DFT results

We ran PET-OMAD-S+D3(BJ) (machine-learned potential) on monoclinic KNaLi₂Be₄P₄ (C2/m, No. 12) and found that its unit cell volume is 362.7 Å³, its number of formula units Z is 2 and its volume per atom is 15.11 Å³.
When tetragonal ZnAlInSiN₄ (I4̄, No. 82) is calculated with HSE06, the unit cell volume is 182.9 Å³ and the number of atoms in the cell is 16.
When tetragonal iron sulfide FeS (P4/nmm, No. 129) is calculated with LDA, the unit cell volume is 60.54 Å³ and the number of atoms in the cell is 4.
When rhombohedral Al₂PAs (R3m, No. 160) is calculated with MACE-MPA-0+D3(BJ) (machine-learned potential), the conventional cell volume (hexagonal axes, 12 atoms) is 256.2 Å³.